Simulation summary

compound; symmetry; system; lab value; theory; remark; electron effective mass m* [m₀]
orthorhombic Mg2PaN3; Immm; -; -; DFT (r2SCAN); -; 2.00
orthorhombic Ca2CdO3; Immm; -; -; DFT (r2SCAN); -; 0.37
MgGeO2; P63mc; -; -; rVV10; doubtful; 0.58
monoclinic Mo5S6Se4; Cm; -; -; rVV10; doubtful; 0.71
monoclinic Mg4MnSe5; C2/m; -; -; DFT (r2SCAN); -; 0.33
Al6AsP5; Cm; +2% uniaxial strain along [001], other dimensions held; -; LAK; -; 0.35
C12H12CdI2N2; C2/c; -; -; r²SCAN+rVV10; -; 1.10
FrK2Ag3Sb2; R-3m; -; -; r²SCAN+rVV10; -; 0.27
C22H28MnN4O6; P-1; -; -; r²SCAN+rVV10; -; 2.80
monoclinic Sn2HfGeP4; Cm; -; -; DFT (r2SCAN); -; 0.54
tetragonal RbTaAs2; I-42d; -; -; DFT (PBEsol); -; 0.49
monoclinic Li3SbO4; P2/c; -; -; DFT (r2SCAN); -; 0.60
tetragonal SnSiSe4; P-42c; -; -; r²SCAN+rVV10; -; 0.20
triclinic C18H14N8; P-1; -; -; r²SCAN+rVV10; -; 4.70
C6H5AsO3; P21/m; at 1 GPa; -; vdW-DF3-opt1; -; 2.03
C6H5ClN2O; P21/c; -; -; r²SCAN+rVV10; -; 12.00
monoclinic C10H8Er2N4O14S; C2/c; -; -; r²SCAN+rVV10; -; 8.70
monoclinic Ba2AlGeP; P21/m; -; -; r²SCAN+rVV10; -; 0.50
orthorhombic Cd3Zn2Se2Te3; Imm2; -; -; DFT (r2SCAN); -; 0.10
Tl3ClBr2; P-3m1; -; -; TM; doubtful; 0.32
monoclinic Mg3ZnV8O16; C2; -; -; r²SCAN+U; -; 13.00
rhombohedral Bi2GeSe4; R3m; -; -; r²SCAN+rVV10; -; 0.41
rutile SnO2; P42/mnm; -; electron mass 0.3 m_e (density-of-states); r²SCAN+rVV10; -; 0.22
C18H18CuN8O16; P-1; -; -; r²SCAN+rVV10; -; 24.00